DFT results

PBE+D4 predicts that trigonal Al₂NP (P3m1) has a calculated band gap of 0.00 eV.

r²SCAN+rVV10 predicts that the (101) surface of tetragonal KNiSn₃ (I4mm) (non-spin-polarized) has a surface energy of 0.68 J/m².

PBEsol predicts that NaCl-type scandium antimonide (-0.5% equibiaxial strain in (110)) has a resistivity at 300 K of 15.0 μΩ cm.

r²SCAN, averaged at 300 K gives triclinic SrCaTe₂O₆ (P1̄) a mean hole mass of 4.75 mₑ.

PBEsol predicts that t-hafnia has a mean electronic relative permittivity of 5.133, a long-wavelength refractive index (mean over directions) of 2.266 and a birefringence (extraordinary less ordinary index) of -0.105. As measured, HfO2 (phase not stated) has an electronic permittivity of 4 (from refractive index squared) and a refractive index of 2.122 (at 589 nm).

PBE gives Cr3P (I-4) (no spin) a bulk modulus of 241 GPa.

vdW-DF-cx gives monoclinic CsHI₂Cl₂ (Cm) an energy of formation of -0.91 eV per atom.

PBEsol gives cubic Hf₃Ti (Pm3̄m) a volume of 20.3 Å³ per atom.

HSE06 gives tetragonal ScSi₂NbO₈ (I4̄m2) a calculated widest gap near the Fermi level of 4.428 eV and a calculated gap between filled and empty levels of 4.428 eV.

r2SCAN gives monoclinic Ga₅O₆ (P2₁/m) a density of 5.55 g/cm³, a cohesive energy of 4.62 eV/atom and a states at Fermi level of 0.068 per eV per atom.

r²SCAN+U gives ScMoO3 (R3c) a largest altermagnetic splitting of 0.20 eV, a mean altermagnetic splitting of 0.032 eV and a lead of the best altermagnetic order over the best other of 10.8 meV per magnetic atom.

HSE06@PBE gives monoclinic SnSiO₄ (P2) a calculated band gap of 4.42 eV.